DFT results

compound; functional; unit cell volume [Å³]; number of formula units Z
cubic AlP; GFN1-xTB (tight binding); 172.0; 4